First-principles data

LDA (VWN) gives Rh3Mn2In (P4/mmm) a D(E) averaged from about 0.2 eV below to about 0.2 eV above EF of 0.627 states/eV per atom, a spin polarisation near the Fermi level of 75.53 % and a maximum local spin moment of 3.356 Bohr magnetons.
AM05 predicts that LaZn4Ba (F-43m) has a D(E) averaged from about 0.2 eV below to about 0.2 eV above EF of 0.803 states/eV per atom.
PBEsol gives gamma-CuTi-type AgTi (uniaxial [110] strain of +2.4%) a D(E) averaged from about 0.2 eV below to about 0.2 eV above EF of 0.429 states/eV per atom, an avg. Fermi velocity vF of 3.929 10⁵ m/s, a strain energy of 2.291 meV atom⁻¹ and a tension-positive uniaxial stress of 1.817 GPa.
r2SCAN-L predicts that RhIrMg4Ge2 (P-6m2) has a D(E) averaged from about 0.2 eV below to about 0.2 eV above EF of 0.319 states/eV per atom.
LDA predicts that Cs2Cd2PBi (P4mm) (with the lattice vectors of Cs2Cd2AsBi) has a D(E) averaged from about 0.2 eV below to about 0.2 eV above EF of 0.079 states/eV per atom.
BEEF-vdW gives Al5Ag3 (Cm) a D(E) averaged from about 0.2 eV below to about 0.2 eV above EF of 0.266 states/eV per atom.
LDA gives Sn2NbS3Se3 (R3) (at p = 6 GPa) (remark: doubtful: the average over energy may be far from the value at the Fermi level itself, and can even change the other way) a D(E) averaged from about 0.2 eV below to about 0.2 eV above EF of 0.242 states/eV per atom.
TPSS gives Mn2B3 (P63/mmc) a D(E) averaged from about 0.2 eV below to about 0.2 eV above EF of 0.502 states/eV per atom.